Y2MgSe4 [Fd-3m], ion: Mg, by: vacancy, directions: 1 by a search for hops corrected in HSE06 (with a learned potential, which alone relaxed some or all structures) => Mg vacancy migration barrier along the lowest-energy path (HSE06) 0.36 eV